compound & space group & system & theory & remark & ρ(300 K) [μΩ-cm] & observed \\
\hline
BaSi (barium monosilicide) & Cmcm, no. 63 & - & r²SCAN & - & 70.0 & - \\
Zn3ScS4 & Cmmm & on the lattice of Mg3ScS4 & GGA-PBEsol & - & 44.0 & - \\
La3As2Te & P-3m1 & - & PBEsol + SOC & - & 24.0 & - \\
WCoP2 & P6_3/mmc, no. 194 & - & r²SCAN & - & 26.8 & - \\
Rh2Ru4NbTa & P4/mmm, no. 123 & - & r²SCAN & - & 13.6 & - \\
VRuGa & I4mm & - & GGA-PBEsol & - & 22.8 & - \\
Y4CS3 & I4/mmm & - & r²SCAN & - & 26.6 & - \\
Ba3Ge5 & Cmcm, no. 63 & - & r²SCAN & - & 120.0 & - \\
AgCu & P-6m2, no. 187 & on the lattice of PdAg & r²SCAN & - & 7.1 & - \\
ZrTi3N4 & Cmmm & - & r²SCAN & - & 21.0 & - \\
In4NiCa & Cmcm, no. 63 & - & r²SCAN & - & 14.0 & - \\
TiW2HfSi4 & Pm, no. 6 & - & GGA-PBEsol & doubtful & 58.5 & - \\
Rh4ZrY3 & P4/mmm, no. 123 & - & r²SCAN & - & 15.0 & - \\
Cu5Zn8 & I-43m & - & r²SCAN & - & 6.6 & resistivity 10.7 μΩ cm (298 K) \\
Nb5Se2S2 & C2/m, no. 12 & - & GGA-PBEsol & - & 71.3 & - \\
InZr2 & I4/mmm, no. 139 & - & r²SCAN & - & 38.1 & - \\